Calculated properties

According to DFT (r2SCAN), TiP2O7 (Pa-3) has a total spin moment per formula unit of 0.00 μB.